orthorhombic Ca3AgAu6Ge4 in Imm2, orthorhombic / r2SCAN / colour CIELAB (L*) 78 / colour CIELAB (a*) 1 / colour CIELAB (b*) 0.00 / colour CIELAB (C*) 1
tetragonal holmium tetraboride (HoB4) in P4/mbm, tetragonal / r2SCAN / colour CIELAB (L*) 65 / colour CIELAB (a*) 7 / colour CIELAB (b*) 3 / colour CIELAB (C*) 7